Calculated properties

NdMgGa in P-62m by r²SCAN => Bader volume averaged over Nd sites 23.7 Å3, Bader volume averaged over Mg sites 9.0 Å3, Bader volume averaged over Ga sites 40.0 Å3
Nb5O2 in I4/mmm by HSE06+D3(BJ) => formation enthalpy -1.06 eV atom⁻¹
KLiMn2Si4O12 in C2/m by r2SCAN+U => mean vibrational wavenumber of the K sublattice 90 1/cm, mean vibrational wavenumber of the Li sublattice 345 1/cm, mean vibrational wavenumber of the Mn sublattice 279 1/cm, mean vibrational wavenumber of the Si sublattice 595 1/cm, mean vibrational wavenumber of the O sublattice 511 1/cm
Zn₂Au₃Ta in P4/mmm by r²SCAN => mean atomic volume 16.2 A^3/atom
Pt₃RhY₂Ge₄ in P4̄m2 by r²SCAN => formation enthalpy -0.95 eV atom⁻¹
BiPd₂Ca₂(100) in P4/mbm, 7.8 Å film by r²SCAN (remark: doubtful) => work function φ 2.88 eV
C₁₀H₁₆Br₆In₂P₂ in Pm by r2SCAN+rVV10 => formation enthalpy -0.31 eV atom⁻¹
TaMnFeIr in F-43m by r²SCAN => mean atoms-in-molecules (AIM) charge on Ta 1.35 e, mean atoms-in-molecules (AIM) charge on Mn 0.66 e, mean atoms-in-molecules (AIM) charge on Fe -0.24 e, mean atoms-in-molecules (AIM) charge on Ir -1.77 e
Sn₂OF₅ in C2/m by r²SCAN => single-axis r.m.s. amplitude of vibration of O at 0 K 5.6 pm, single-axis r.m.s. amplitude of vibration of O at 300 K 9.9 pm, single-axis r.m.s. amplitude of vibration of F at 0 K 7.0 pm, single-axis r.m.s. amplitude of vibration of F at 300 K 13.9 pm, single-axis r.m.s. amplitude of vibration of Sn at 0 K 3.6 pm, single-axis r.m.s. amplitude of vibration of Sn at 300 K 9.3 pm
SnCdSb₂ in Pmma by r2SCAN+rVV10 => mean atomic volume 34.5 A^3/atom
GaLa₂Ge₆ in C2/m by r²SCAN => magnitude of C_Q(Ga) 16.4 MHz, Ga NQR frequency ν_NQR (highest line) 8.34 MHz
CrBeEr₃S₇ in P6₃ by r²SCAN => mean onsite force constant of the erbium atoms 125 N/m, mean onsite force constant of the beryllium atoms 132 N/m, mean onsite force constant of the chromium atoms 188 N/m, mean onsite force constant of the sulfur atoms 132 N/m